Computed values

TaTi2O6 [P42/mnm, No. 136]; PBEsol+SOC; magnetic moment: 0.95 μB/formula unit
Na2MnGe2O6 [Fdd2]; PBE+U (remark: another spin order may be lower); total spin moment: 5.00 μB per formula unit